Simulation summary

[PET-MAD-S 1.6 (machine-learned potential)] hexagonal YSeF (space group P6_3/mmc): formation enthalpy = -3.2 eV/atom
[BEEF-vdW] orthorhombic Pb2CdSnTe4 (space group Cccm) (remark: doubtful: it includes the strain energy of another functional's geometry): total energy with respect to the I4/mmm-ordered phase = -8.813 meV per atom
[r2SCAN] Pd4In3Al (space group R3): formation enthalpy = -0.6 eV/atom
[r2SCAN] Cs2NaRh3F12 (space group R-3m): m_e* = 4.70 m_e